* theta-TaN [P-6m2]: PBE cell volume 21.87 Å³, number of atoms in the cell 2, volume per atom 10.94 Å³
* NbSi4C5 [P3m1]: PBEsol cell volume 110.7 Å³, number of atoms in the cell 10, volume per atom 11.07 Å³
* 3C-GaP: revPBE cell volume 170.3 Å³, number of atoms in the cell 8
* CsRbAgTaTe4 [P-1]: r²SCAN+rVV10 cell volume 614.2 Å³, number of atoms in the cell 16, volume per atom 38.39 Å³
* Ca2BrI3 [P3m1]: SevenNet-l3i5+D3(BJ) (machine-learned potential) cell volume 224.1 Å³, number of atoms in the cell 6
* hafnium nickel germanide (Hf4NiGe4) [C2/m]: r²SCAN cell volume (18 atoms) 308.5 Å³, volume per atom 17.14 Å³
* In5GaAs5Sb [P3m1]: PBEsol cell volume 339.6 Å³, number of formula units Z 1
* BaSiF6 [R-3m]: r²SCAN+rVV10 cell volume (hexagonal axes) 307.2 Å³, number of atoms in the cell 24
* Al2TeSe2 [I41md]: r²SCAN+rVV10 cell volume 564.0 Å³, number of formula units Z 4
* InBSeF4 [F-43m]: PET-MAD-S 1.6 (machine-learned potential) cell volume 376.1 Å³, number of formula units Z 4
* intermetallic Ta2CrCo [P4/mmm]: HISS cell volume (4 atoms) 56.80 Å³
* intermetallic BaAg [Cmcm]: r²SCAN cell volume 291.5 Å³, number of formula units Z 4